First-principles data

## Cs6SrCl8 in R-3, rhombohedral
r2SCAN+rVV10 results
electron effective mass: 0.50 mₑ

## K2TaVO6 in P4mm, tetragonal
r²SCAN results
electron effective mass: 0.55 mₑ

## Mg3Zn4Se7 in R3
GGA-PBEsol results
electron effective mass: 0.13 mₑ

## C9H16ClNO5 in P-1, triclinic
r2SCAN+rVV10 results
electron effective mass: 2.90 mₑ